First-principles data

Mn3CoAs4 (No. 10) / r²SCAN + SOC / magnetic anisotropy energy: 0.068 meV per magnetic atom / magnetic anisotropy field: 0.79 T / magnetic hardness parameter: 0.62 / bound on the energy product: 217 kJ/m³ / spin magnetisation: 1.04 T
Fe3Co3Ge2 (No. 47) / r²SCAN + SOC / magnetic anisotropy energy: 0.014 meV per magnetic atom / magnetic hardness parameter: 0.30 / bound on the energy product: 241 kJ/m³ / spin magnetisation: 1.44 T